We ran GGA-PBEsol on CsCaLaI6 (P312) and found that its Hill shear modulus is 2.42 GPa, its Young's modulus E in the Hill approximation is 6.46 GPa, its elastic constant C11 is 16.36 GPa, its elastic constant C12 is 9.74 GPa and its elastic constant C13 is 6.07 GPa.
When MgNiZn (Imma, orthorhombic) is calculated with PET-OMat-S (machine-learned potential), the Hill shear modulus is 47.96 GPa, the Young's modulus E in the Hill approximation is 122.8 GPa, the VRH Poisson's ratio is 0.280, the longitudinal sound velocity v_l (polycrystalline) is 5.283 km s⁻¹, the transverse acoustic velocity v_T in polycrystalline form is 2.920 km s⁻¹ and the θ_D^el is 396.3 K.